{"compound": "Nb2Pd3Pt4", "space_group": "C2/m", "method": "DFT-r2SCAN", "Im ε_inter at ħω = 3 eV": 38, "Im ε_inter at ħω = 5 eV": 7.7}
{"compound": "ordered Ga0.5Al0.5P0.75Sb0.25", "space_group": "R3m", "system": "[0001]–[1-100] shear strain: +4.5%", "method": "GW (G0W0 from HSE06)", "calculated Eg (direct) [eV]": 1.298}
{"compound": "CaMg4Pd2", "space_group": "P42/mnm", "method": "DFT-r2SCAN", "Mg quadrupolar coupling constant CQ (absolute value) [MHz]": 6.45, "highest ν_NQR(Mg) [MHz]": 1.87, "palladium electric field gradient (Vzz) [×10²¹ V/m²]": 3.75, "Pd quadrupolar asymmetry parameter ηQ": 0.77, "Pd quadrupolar coupling constant CQ (absolute value) [MHz]": 59.8, "highest ν_NQR(Pd) [MHz]": 16.4}
{"compound": "Zr2CoPdZn", "space_group": "P21/m", "method": "DFT-r2SCAN", "free-carrier plasma frequency [eV]": 2.51, "r.m.s. Fermi speed [×10⁵ m/s]": 2.71, "figure of merit ρ0λ [×10⁻¹⁶ Ω m²]": 22.8, "lowest Drude plasma frequency [eV]": 1.82, "maximum plasma frequency [eV]": 3.29, "resistivity × MFP along the best axis [×10⁻¹⁶ Ω m²]": 14.2}